Computed values

crystal, symmetry, method, result
SrMgSi, "P-6m2, no. 187", PBE+D3(BJ), conventional cell volume (3 atoms) 80.28 Å³
Nb4CN3, "Pm-3m, no. 221", PBEsol, conventional cell volume (Z = 1) 85.06 Å³; volume per atom 10.63 Å³
KZnCrF6, "R-3m, no. 166", r²SCAN+U, conventional cell volume (hexagonal axes) 737.1 Å³; number of formula units Z 6
Be4Te3Se, P-43m, rSCAN, conventional cell volume 169.6 Å³; number of formula units Z 1
NaCd2InTe4, "I-42m, no. 121", r²SCAN+rVV10, conventional cell volume 576.2 Å³; number of formula units Z 2
Y2PtAu3, "Pmm2, no. 25", r2SCAN, conventional cell volume (6 atoms) 128.6 Å³
NaPt3O4, Pm-3n, r2SCAN, conventional cell volume (Z = 2) 185.3 Å³
HgZn3SeTe3, "Amm2, no. 38", MACE-MPA-0 (machine-learned potential), conventional cell volume (16 atoms) 479.6 Å³; volume per atom 29.97 Å³
BaAlSiH, "P3m1, no. 156", LDA, conventional cell volume 79.32 Å³; number of formula units Z 1; volume per atom 19.83 Å³
RhPt12Zn3, "P4/mmm, no. 123", r2SCAN, conventional cell volume (16 atoms) 237.1 Å³
α-quartz silica, "P3221, no. 154", Tersoff (force field), conventional cell volume (9 atoms) 123.6 Å³
kappa-phase Zr9Mo4B, -, r2SCAN, conventional cell volume 553.3 Å³; number of atoms in the cell 28